compound; space group; method; result
Ca2Au3Ga5; Ibam; r²SCAN; "Fermi-level DOS projected onto Ca 3d orbitals (per eV per Ca atom) 0.35; Fermi-level DOS projected onto Au 5d orbitals (per eV per Au atom) 0.10; Fermi-level DOS projected onto Ga 4s orbitals (per eV per Ga atom) 0.053; Fermi-level DOS projected onto Ga 4p orbitals (per eV per Ga atom) 0.42"
Sr8Ag3Au2; Cmmm; r²SCAN; "Fermi-level DOS projected onto Sr 4d orbitals (per eV per Sr atom) 0.97; Fermi-level DOS projected onto Ag 4d orbitals (per eV per Ag atom) 0.028; Fermi-level DOS projected onto Au 5d orbitals (per eV per Au atom) 0.039"
LaGa; P212121; r²SCAN; "Fermi-level DOS projected onto La 5d orbitals (per eV per La atom) 0.81; Fermi-level DOS projected onto La 4f orbitals (per eV per La atom) 0.075; Fermi-level DOS projected onto Ga 4s orbitals (per eV per Ga atom) 0.022; Fermi-level DOS projected onto Ga 4p orbitals (per eV per Ga atom) 0.25"
Mn5Ru3; Cmmm; r²SCAN; "Fermi-level DOS projected onto Mn 3d orbitals (per eV per Mn atom) 0.36; Fermi-level DOS projected onto Ru 4d orbitals (per eV per Ru atom) 0.71"